At the r²SCAN level, Co8TaZr3 (space group R3m) (remark: metallic, and in good metals electrons carry most of the heat) shows a bulk/shear modulus ratio of 2.33, a vl of 5.51 km s⁻¹, a shear sound velocity of 2.88 km s⁻¹, a mean acoustic wave velocity of 3.22 km s⁻¹, a Debye temperature θD of 401 K and a minimum lattice thermal conductivity of 1.1 W/mK.
At the r²SCAN level, GaHNaP (space group P3m1) shows a bulk/shear modulus ratio of 1.37, a vl of 5.17 km s⁻¹, a shear sound velocity of 3.14 km s⁻¹, a mean acoustic wave velocity of 3.47 km s⁻¹, a Debye temperature θD of 400 K and a minimum lattice thermal conductivity of 0.95 W/mK.
At the r²SCAN level, Ni3Pt2 (space group I4/mmm) (remark: metallic, and in good metals electrons carry most of the heat) shows a bulk/shear modulus ratio of 2.52, a vl of 4.86 km s⁻¹, a shear sound velocity of 2.48 km s⁻¹, a mean acoustic wave velocity of 2.78 km s⁻¹, a Debye temperature θD of 355 K and a minimum lattice thermal conductivity of 1.0 W/mK.
At the r2SCAN+rVV10 level, AsS3Sc (space group Pnma) shows a bulk/shear modulus ratio of 1.46, a vl of 4.21 km s⁻¹, a shear sound velocity of 2.52 km s⁻¹, a mean acoustic wave velocity of 2.79 km s⁻¹, a Debye temperature θD of 296 K and a minimum lattice thermal conductivity of 0.65 W/mK.
At the r²SCAN level, K6MgO4 (space group P63mc) shows a bulk/shear modulus ratio of 1.93, a vl of 5.00 km s⁻¹, a shear sound velocity of 2.77 km s⁻¹, a mean acoustic wave velocity of 3.09 km s⁻¹, a Debye temperature θD of 348 K and a minimum lattice thermal conductivity of 0.84 W/mK.
At the r²SCAN level, KCa(CO3)F (space group P-6m2) shows a bulk/shear modulus ratio of 1.90, a vl of 6.20 km s⁻¹, a shear sound velocity of 3.45 km s⁻¹, a mean acoustic wave velocity of 3.84 km s⁻¹, a Debye temperature θD of 471 K and a minimum lattice thermal conductivity of 1.2 W/mK.
At the r²SCAN level, GeO4Sn (space group Cmmm) shows a bulk/shear modulus ratio of 1.95, a vl of 7.64 km s⁻¹, a shear sound velocity of 4.22 km s⁻¹, a mean acoustic wave velocity of 4.70 km s⁻¹, a Debye temperature θD of 635 K and a minimum lattice thermal conductivity of 1.8 W/mK.
At the r²SCAN level, Bi2HfNi4Sb2Zr2 (space group I-42m) shows a bulk/shear modulus ratio of 1.75, a vl of 4.62 km s⁻¹, a shear sound velocity of 2.63 km s⁻¹, a mean acoustic wave velocity of 2.93 km s⁻¹, a Debye temperature θD of 318 K and a minimum lattice thermal conductivity of 0.73 W/mK.
According to r²SCAN, Ge3Ir4NiY2 (space group P-4m2) (remark: metallic, and in good metals electrons carry most of the heat) has a bulk/shear modulus ratio of 3.37, a vl of 4.61 km s⁻¹, a shear sound velocity of 2.13 km s⁻¹, a mean acoustic wave velocity of 2.40 km s⁻¹, a Debye temperature θD of 276 K and a minimum lattice thermal conductivity of 0.74 W/mK.
At the r²SCAN level, NbPd6Ta (space group Pmm2) (remark: metallic, and in good metals electrons carry most of the heat) shows a bulk/shear modulus ratio of 2.95, a vl of 5.07 km s⁻¹, a shear sound velocity of 2.45 km s⁻¹, a mean acoustic wave velocity of 2.75 km s⁻¹, a Debye temperature θD of 330 K and a minimum lattice thermal conductivity of 0.90 W/mK.
At the r²SCAN level, Ga3SrZn4 (space group P4/mmm) (remark: metallic, and in good metals electrons carry most of the heat) shows a bulk/shear modulus ratio of 2.20, a vl of 4.10 km s⁻¹, a shear sound velocity of 2.18 km s⁻¹, a mean acoustic wave velocity of 2.44 km s⁻¹, a Debye temperature θD of 272 K and a minimum lattice thermal conductivity of 0.66 W/mK.
At the r²SCAN level, B4Ru5Y2 (space group Fmmm) (remark: metallic, and in good metals electrons carry most of the heat) shows a bulk/shear modulus ratio of 2.61, a vl of 6.08 km s⁻¹, a shear sound velocity of 3.06 km s⁻¹, a mean acoustic wave velocity of 3.43 km s⁻¹, a Debye temperature θD of 428 K and a minimum lattice thermal conductivity of 1.2 W/mK.
At the r2SCAN+rVV10 level, Janus SSeSn shows a bulk/shear modulus ratio of 1.62, a vl of 3.48 km s⁻¹, a shear sound velocity of 2.02 km s⁻¹, a mean acoustic wave velocity of 2.25 km s⁻¹, a Debye temperature θD of 230 K and a minimum lattice thermal conductivity of 0.49 W/mK.
At the r²SCAN level, FePdTa2 (space group P4/mmm) (remark: metallic, and in good metals electrons carry most of the heat) shows a bulk/shear modulus ratio of 2.94, a vl of 4.60 km s⁻¹, a shear sound velocity of 2.23 km s⁻¹, a mean acoustic wave velocity of 2.50 km s⁻¹, a Debye temperature θD of 300 K and a minimum lattice thermal conductivity of 0.82 W/mK.
According to r²SCAN, CaCoFeP2 (space group I-4m2) (remark: metallic, and in good metals electrons carry most of the heat) has a bulk/shear modulus ratio of 1.43, a vl of 5.98 km s⁻¹, a shear sound velocity of 3.60 km s⁻¹, a mean acoustic wave velocity of 3.98 km s⁻¹, a Debye temperature θD of 483 K and a minimum lattice thermal conductivity of 1.2 W/mK.
According to r²SCAN, Ba3In4Sc (space group P4/mmm) (remark: metallic, and in good metals electrons carry most of the heat) has a bulk/shear modulus ratio of 2.01, a vl of 3.07 km s⁻¹, a shear sound velocity of 1.68 km s⁻¹, a mean acoustic wave velocity of 1.87 km s⁻¹, a Debye temperature θD of 173 K and a minimum lattice thermal conductivity of 0.34 W/mK.
According to r²SCAN, AlSc2 (space group P63/mmc) (remark: metallic, and in good metals electrons carry most of the heat) has a bulk/shear modulus ratio of 1.43, a vl of 6.84 km s⁻¹, a shear sound velocity of 4.12 km s⁻¹, a mean acoustic wave velocity of 4.55 km s⁻¹, a Debye temperature θD of 489 K and a minimum lattice thermal conductivity of 1.1 W/mK.
At the r²SCAN level, MgPd4PtSb (space group P4/mmm) (remark: metallic, and in good metals electrons carry most of the heat) shows a bulk/shear modulus ratio of 2.71, a vl of 4.54 km s⁻¹, a shear sound velocity of 2.26 km s⁻¹, a mean acoustic wave velocity of 2.53 km s⁻¹, a Debye temperature θD of 294 K and a minimum lattice thermal conductivity of 0.77 W/mK.
According to r²SCAN, SnIrO4 (space group Cmmm) has a bulk/shear modulus ratio of 2.61, a vl of 6.29 km s⁻¹, a shear sound velocity of 3.17 km s⁻¹, a mean acoustic wave velocity of 3.55 km s⁻¹, a Debye temperature θD of 469 K and a minimum lattice thermal conductivity of 1.4 W/mK.
According to r²SCAN, CaLaPd2 (space group Pmc21) (remark: metallic, and in good metals electrons carry most of the heat) has a bulk/shear modulus ratio of 2.89, a vl of 3.73 km s⁻¹, a shear sound velocity of 1.82 km s⁻¹, a mean acoustic wave velocity of 2.04 km s⁻¹, a Debye temperature θD of 210 K and a minimum lattice thermal conductivity of 0.49 W/mK.
According to r²SCAN, AlLaPt4 (space group Cmmm) (remark: metallic, and in good metals electrons carry most of the heat) has a bulk/shear modulus ratio of 2.97, a vl of 4.18 km s⁻¹, a shear sound velocity of 2.02 km s⁻¹, a mean acoustic wave velocity of 2.27 km s⁻¹, a Debye temperature θD of 256 K and a minimum lattice thermal conductivity of 0.66 W/mK.
At the r²SCAN level, Ir3Ni (space group C2/m) (remark: metallic, and in good metals electrons carry most of the heat) shows a bulk/shear modulus ratio of 1.74, a vl of 5.36 km s⁻¹, a shear sound velocity of 3.05 km s⁻¹, a mean acoustic wave velocity of 3.39 km s⁻¹, a Debye temperature θD of 425 K and a minimum lattice thermal conductivity of 1.1 W/mK.
According to r2SCAN+rVV10, C6H7BrO4 (space group P-1) has a bulk/shear modulus ratio of 1.53, a vl of 3.24 km s⁻¹, a shear sound velocity of 1.92 km s⁻¹, a mean acoustic wave velocity of 2.12 km s⁻¹, a Debye temperature θD of 291 K and a minimum lattice thermal conductivity of 0.84 W/mK.
At the r²SCAN level, AlCo2Mg2 (space group Immm) (remark: metallic, and in good metals electrons carry most of the heat) shows a bulk/shear modulus ratio of 2.50, a vl of 5.57 km s⁻¹, a shear sound velocity of 2.84 km s⁻¹, a mean acoustic wave velocity of 3.18 km s⁻¹, a Debye temperature θD of 381 K and a minimum lattice thermal conductivity of 1.0 W/mK.